Calculated properties

Compound & Space group & Theory & Result \\
\hline
hexagonal LaC$_{6}$ & P6/mmm, No. 191 & r2SCAN & unit cell volume (Z = 1) 78.68 Å³ \\
orthorhombic Cu$_{3}$Mn$_{4}$O$_{12}$ & Immm, No. 71 & r²SCAN+U & volume of the unit cell (Z = 2) 360.2 Å³ \\
Ba3(BO3)Br3 & P-1 & r²SCAN+rVV10 & cell volume (40 atoms) 971.2 Å³; volume per atom 24.28 Å³ \\
hexagonal Th$_{4}$Co$_{17}$Ir$_{3}$ & P$\bar{6}$2m, No. 189 & r2SCAN & conventional cell volume 355.0 Å³; number of atoms in the cell 24 \\
GeBrF & P21 & r²SCAN+rVV10 & volume of the unit cell 143.8 Å³; number of formula units Z 2 \\
cubic NiCuTe & F$\bar{4}$3m, No. 216 & vdW-DF3-opt1 & unit cell volume (12 atoms) 198.4 Å³ \\
LuCuCoAsP & C2221 & r2SCAN & cell volume V 295.5 Å³; number of formula units Z 4 \\
monoclinic MgTiS$_{3}$ & C2/c, No. 15 & r2SCAN & volume of the conventional unit cell (Z = 8) 868.1 Å³; volume per atom 21.70 Å³ \\
tetragonal CdN$_{2}$ & I4/mmm, No. 139 & PET-MAD-S 1.6 (machine-learned potential) & volume of the unit cell 291.1 Å³; number of atoms in the cell 6 \\
orthorhombic CaMgAu$_{2}$Sn & F222, No. 22 & PBEsol & unit-cell volume 451.5 Å³; number of formula units Z 4; volume per atom 22.58 Å³ \\
orthorhombic TlGa$_{3}$O$_{6}$ & Pna2$_{1}$, No. 33 & r²SCAN+rVV10 & unit cell volume 448.0 Å³; number of formula units Z 4 \\
hexagonal Sc$_{3}$Zn$_{4}$Sn$_{2}$ & P$\bar{6}$2m, No. 189 & rMS-RPBEl & cell volume (Z = 1) 173.2 Å³ \\
hexagonal W$_{5}$B$_{21}$ & P6$_{3}$/m, No. 176 & r²SCAN+rVV10 & conventional cell volume 440.4 Å³; number of atoms in the cell 52; volume per atom 8.470 Å³ \\
cubic MnCo & Pm$\bar{3}$m, No. 221 & r2SCAN & unit-cell volume 22.94 Å³; number of atoms in the cell 2 \\
orthorhombic CsCdAuS$_{2}$ & Cmme, No. 67 & r²SCAN0 & unit cell volume (Z = 4) 574.4 Å³; volume per atom 28.72 Å³ \\
Sr2Mg2Ag4AlIn3 & Cm & r²SCAN+D4 & unit cell volume 576.6 Å³; number of atoms in the cell 24 \\